First-principles data

At the r²SCAN level, LiSnAs in #29 shows a total magnetic moment of 0.00 μB/formula unit.
At the PBEsol level, LaRhGe3 in I4mm shows a total magnetic moment of 0.00 μB/formula unit.
At the r2SCAN+U level, Sr₃CaFe₄O₁₂ in #123 shows a total magnetic moment of 16.0 μB/formula unit.
According to r²SCAN, Co₂BC₃ in #69 (remark: doubtful; another spin order may be lower) has a total magnetic moment of 2.43 μB/formula unit.
According to LDA, MgIn₈ in #139 has a total magnetic moment of 0.00 μB/formula unit.
According to PBEsol+SOC, YRhCoP2 in I-4m2 (remark: not the ground state) has a total magnetic moment of 0.94 μB/formula unit.
According to r2SCAN+rVV10, Cd₃ZnO₄ in #31 has a total magnetic moment of 0.00 μB/formula unit.
At the r²SCAN level, HgB2S2 in P-3m1 shows a total magnetic moment of 0.00 μB/formula unit.
According to SOGGA, Co2Ag2Cu3 in I4mm (remark: another spin order may be lower) has a total magnetic moment of 3.38 μB/formula unit.
According to r²SCAN, YAgGe in #189 has a total magnetic moment of 0.00 μB/formula unit.
According to r2SCAN+rVV10, FeIBr in #17 has a total magnetic moment of 0.00 μB/formula unit.
At the r²SCAN level, Mn2MoAl in P4/mmm shows a total magnetic moment of 5.35 μB/formula unit.
At the r2SCAN+rVV10 level, LiNbO₂ in #160 shows a total magnetic moment of 0.00 μB/formula unit.
According to r²SCAN, HfAuIn in #189 has a total magnetic moment of 0.00 μB/formula unit.
According to r²SCAN, KLaCuH₅ in #40 has a total magnetic moment of 0.00 μB/formula unit.
At the PBEsol+SOC level, NpAl₂ in #191 (remark: another spin order may be lower) shows a total magnetic moment of 3.00 μB/formula unit.
At the r²SCAN level, sigma-phase W₂Os shows a total magnetic moment of 0.00 μB/formula unit.
According to r2SCAN+rVV10, Na₂PtSe₂ in #36 has a total magnetic moment of 0.00 μB/formula unit.
At the r²SCAN level, Zn₂SeS in #115 shows a total magnetic moment of 0.00 μB/formula unit.
According to r2SCAN+rVV10, LaWBO6 in P21 has a total magnetic moment of 0.00 μB/formula unit.
At the HSE06 level, ScIn₂(BO₃)₃ in #165 shows a total magnetic moment of 0.00 μB/formula unit.
At the r²SCAN level, MgAl₂SiN₄ in #31 shows a total magnetic moment of 0.00 μB/formula unit.
According to r2SCAN+rVV10, FeNiP in #189 (remark: other calculations of this phase find no net moment) has a total magnetic moment of 2.17 μB/formula unit.
According to LDA, Mn2PtPd in Pmmm has a total magnetic moment of 0.00 μB/formula unit.